Calculations on NiAl2Si2 (Immm) with DFT (r2SCAN) yield a plasma energy of 6.66 eV, a Fermi-surface rms average of vF of 10.9 ×10⁵ m/s, an electrical resistivity times electron MFP of 12.4 ×10⁻¹⁶ Ω m², a min. plasma freq. of 5.01 eV, a highest plasma frequency ωp in any direction of 7.63 eV and a resistivity scaling figure of merit ρλ for the best axis of 9.71 ×10⁻¹⁶ Ω m². Calculations on InO6ScZn3 (R3m, No. 160) with SCAN+rVV10 yield an effective mass of electrons of 0.25 m0. Calculations on v_{Hf}-v_{O} in polar orthorhombic hafnium oxide (Pca21, No. 29) with PBE0 (remark: v_Hf–v_O(-4) may not be converged) yield a (3−/4−) thermodynamic transition level above the valence band edge of 5.88 eV. Calculations on LuCo3B2 (P6/mmm) with vdW-DF3-opt2 yield a m_spin(Co) of 0.00 μB. Calculations on holes in orthorhombic beryllium silicon nitride with r2SCAN + spin-orbit coupling yield a 600 K Seebeck coefficient when doped to 1e+18 carriers per cubic centimeter of 752 μV/K, a 600 K Seebeck coefficient when doped to 1e+19 carriers per cubic centimeter of 554 μV/K, a 600 K Seebeck coefficient when doped to 1e+20 carriers per cubic centimeter of 358 μV/K and a 600 K Seebeck coefficient when doped to 1e+21 carriers per cubic centimeter of 177 μV/K. Calculations on ordered SiTe0.5S0.5 (Cc, No. 9) with r2SCAN+rVV10 yield a calculated electronic band gap of 0.7 eV. Calculations on Li2O8W2Zn (P-1, No. 2) with DFT (r2SCAN) yield an effective mass of holes at an angle of 7° to [111] of 0.52 m0, a hole eff. mass (13° from a) of 1.6 m0 and an effective mass of holes at an angle of 17° to [01−1] of 42 m0. Calculations on F-43m InP(110) on Pm-3m BaZrO3(110) with r2SCAN+rVV10 yield a work of separation of 1.24 J m-2, a shortest film–substrate distance of 2.18 Å and an interfacial dipole of 1.27 eV. With DFT (r2SCAN), we obtain for Li3NdSb2 (P-3m1) an ε″ (interband, 0.5 eV) of 0.10, an ε″ (interband, 0.75 eV) of 0.02, an ε″ (interband, 1 eV) of 2.4, an ε″ (interband, 1.25 eV) of 9.9, an ε″ (interband, 1.5 eV) of 11 and an ε″ (interband, 2 eV) of 14. With DFT (r2SCAN), we obtain for MgSn4 (P21/c, No. 14) an E_form of 0.1 eV atom⁻¹. Calculations on Fe5Pt4Ni4 (I4/m) with MACE-MPA-0 (machine-learned potential) (remark: without LO-TO splitting) yield an ω_max(Γ) of 238 cm⁻¹. With r2SCAN+rVV10, we obtain for CuRhZr2(1 1 0) (Fm-3m, No. 225) a workfunction of 3.9 eV. With DFT (r2SCAN), we obtain for Am6VO12 (R-3) a N(EF) of 0.49 per eV per atom. With DFT (r2SCAN), we obtain for chalcopyrite lithium indium telluride a lowest Γ-point phonon frequency excluding acoustic modes (imaginary reported as negative) of 45.99 cm⁻¹, an average lattice thermal conductivity at room temperature of 5.186 W/(m·K), a lattice thermal conductivity κ⊥ (normal to c) at room temperature of 4.497 W/(m·K), a c-axis lattice thermal conductivity at room temperature of 6.563 W/(m·K) and a lattice thermal conductivity (κxx + κyy + κzz)/3 at room temperature with one isotope per element of 5.281 W/(m·K). Calculations on ordered ScSe0.75S0.25(2 0 1) (Cmmm, No. 65) with DFT (r2SCAN) yield a surface energy per unit area of 0.5 J m-2. Calculations on HfIn2Zn (P4/mmm, No. 123) with DFT (r2SCAN) yield a real permittivity ε′ at 633 nm of 8.6 and an ε2 at 633 nm of 30. With DFT (r2SCAN), we obtain for Ca4YAg5 (P4/mmm) a shear elastic modulus of 17.9 GPa, an elastic modulus (E) of 47.3 GPa, a ν of 0.32, a mass density of 5.28 g cm⁻³, a bulk modulus of 44.3 GPa and a universal anisotropy factor AU of 0.09. With r2SCAN+U, we obtain for Bi4CoFe3O12 (P1, No. 1) an atomic volume of 13 Å^3/atom. Calculations on C3S8 (P-1, No. 2) with DFT-LDA yield a hole conductivity effective mass (directional harmonic mean) of 1.011 m0. Calculations on the CaMg2Sb2 (0001)/Ba3Nb2O8 (0001) heterojunction with r2SCAN+rVV10 with HSE06 band edges yield a VBM of CaMg2Sb2 relative to Ba3Nb2O8 of 3.95 eV and a CBM of CaMg2Sb2 relative to Ba3Nb2O8 of -1.07 eV. Calculations on Al3Ca2Cu7 (P2/m, No. 10) with DFT (r2SCAN) yield an ε″ (interband, 3 eV) of 8.4 and an ε″ (interband, 5 eV) of 5.4. With r2SCAN+rVV10, we obtain for Bi–Pb–Zr–O glass (20.9 at.% Bi, 15.1 at.% Pb, 5.9 at.% Zr and 58.2 at.% O) (remark: a learned potential made the glass; the cells have voids) a vibrational specific heat (harmonic, T = 500 K) of 0.261 J/(g K) and a vibrational specific heat (harmonic, T = 600 K) of 0.266 J/(g K). With PET-OMAD-S (machine-learned potential), we obtain for ordered Cd0.5Hg0.5Se (Fd-3m, No. 227) an atomic volume of 23 Å^3/atom. With MACE-MPA-0+D3(BJ) (machine-learned potential), we obtain for a Bi_{Ti} center in O6Se2Ti (R3, No. 146) (1 of 4 replaced) a ΔE_sub of 4.5 eV.